{"compound": "dihafnium silicide", "space_group": "I4/mcm, No. 140", "method": "r2SCAN with HSE06's edges", "electron injection barrier E_CBM − EF at the junction with GaN(10−10) (r2SCAN, HSE06-corrected band edges) [eV]": 0.85, "ΦBp on GaN(10−10) (r2SCAN, HSE06 band edges) [eV]": 2.34}